First-principles data

Y2GeI2 (R-3m, no. 166) by r2SCAN+rVV10 -> formation energy from the elements -1.45 eV atom⁻¹
CsIn7S9 (Pmmn, no. 59), 600 K by r2SCAN+rVV10 -> κ_L ∥ a (within one 100 nm grain) 0.95 W/mK, intragrain lattice thermal conductivity along b for a grain size of 100 nm 0.36 W/mK, κ_L along c in a single 100 nm grain 0.52 W/mK
CuAlS2 (103) (I-42d) deposited on CuBSe2 (103) (I-42d) by r2SCAN+rVV10 with dielectric-dependent hybrid r2SCAN band edges (remark: not checked against measurements) -> valence band offset of the film with respect to the substrate -1.04 eV, conduction band offset of the film with respect to the substrate 0.03 eV
PdPt5Sn2 (Pbam, no. 55) by r²SCAN -> average partial charge on palladium by Bader partitioning -0.14 e, average partial charge on platinum by Bader partitioning -0.45 e, average partial charge on tin by Bader partitioning 1.19 e
BP4S3Br3 (P21/m) by r2SCAN+rVV10 -> compression modulus 13 GPa
YAlS3 (Pnma, no. 62), wavelength: 193, thickness: 2000, diameter: 50, bias: 3, gap: HSE06, bands: semilocal by a photodiode's simulation (drift-diffusion, with HSE06's gap and AMSET on r2SCAN's bands) -> quantum efficiency η at λ = 193 nm 100 %
Fe2As2O7 (P21/c, no. 14) by HSE -> net magnetic moment μ 0.73 Bohr magnetons per atom
Ba2MgSnSe5 (Cmc21, no. 36) by r2SCAN+rVV10 -> computed lowest direct bandgap including spin-orbit interaction 0.21 eV
R-3m PtCoO2(01-12) on P4/nmm BaHfN2(001) by r2SCAN+rVV10 with HSE06 band edges (remark: this method failed a lab check: a barrier's change between two metals on one substrate) -> n-type Schottky barrier 1.79 eV, p-type Schottky barrier 0.35 eV
ordered Mg0.5Cd0.5SiAs2 (I-4, no. 82) by r²SCAN -> conduction-band Fröhlich electron–phonon coupling constant 0.188, binding energy of the electron polaron 6.5 meV, polaron effective mass m*_p (electron) 0.26 m_0, α_h 0.217, hole polaron binding energy 7.5 meV, polaron mass for holes 0.29 m_0
L10 NiCu by r²SCAN -> interband contribution to ε_2 at 0.5 eV 41, interband contribution to ε_2 at 0.75 eV 38, interband contribution to ε_2 at 1 eV 31, interband contribution to ε_2 at 1.25 eV 24, interband contribution to ε_2 at 1.5 eV 19, interband contribution to ε_2 at 2 eV 17
Co2AgZn9 (P4/mmm) by r²SCAN -> net magnetic moment μ 0.00 Bohr magnetons per atom
SrAl2Si2O8 (P-3c1, no. 165), 600 K by r²SCAN -> frequency ω at which the normalized cumulative κ_L of 100 nm grains reaches 50% 112 cm-1, frequency ω at which the normalized cumulative κ_L of 100 nm grains reaches 90% 472 cm-1
Sc2Se2S (C2/m), start: r²SCAN by GW (G0W0 from r2SCAN) -> computed VBM–CBM gap 1.97 eV
RbPmSe2 (R-3m, no. 166) by r2SCAN+rVV10 (remark: 4f levels left out) -> E above hull 0.0 meV atom⁻¹, density ρ 5.08 g/cm³
2H-WSe2, applied [11-20]–[0001] shear of +1.5% by v2-sregTM -> computed smallest valence-to-conduction band gap at the same k-point 1.530 eV; vs measured: unstrained WSe2 (2H, P63/mmc): smallest direct gap 1.73 eV
(001) AgZn3 surface (P-4m2, no. 115) by r²SCAN -> workfunction 4.49 eV
(10-10) Zr3IrGa5 surface (P-62m, no. 189), thickness t = 11.5 Å by HSE -> DOS near E_F (about ±0.2 eV) 0.180 states/eV per atom
KZn2Cd2As3 (R-3m, no. 166) by SevenNet-l3i5 (machine-learned potential) -> elastic stiffness coefficient c44 11.74 GPa, isotropic Poisson ratio (VRH) 0.317, longitudinal sound speed in the polycrystalline material 3.211 km s⁻¹, shear sound speed (polycrystalline) 1.662 km s⁻¹, Debye temperature from elastic constants 188.3 K
Sr2Ca6Ru (Fm-3m, no. 225) by r²SCAN -> C_abs/V of a small sphere in water (400–700 nm) 53 μm²/μm³, C_abs/V of a small sphere in water (700–1350 nm) 9.2 μm²/μm³
ordered WReS2.5Te1.5 (P3m1, no. 156) by DFT-LDA -> DOS near E_F (about ±0.4 eV) 0.354 states/eV per atom
Cs4InSbBr12 (P4/mmm) by r2SCAN+rVV10 -> electron effective mass m* 0.56 m_0
Nb2Co7 (Fmmm, no. 69) by r²SCAN -> on-site magnetic moment m_Nb -0.29 μ_B
Al5As2PSe3 (Pmm2) by r²SCAN -> rigidity modulus 31.6 GPa, Young's modulus 79.4 GPa, Poisson coefficient 0.26, density ρ 3.54 g/cm³, incompressibility K 54.2 GPa, elastic anisotropy (universal index) 0.96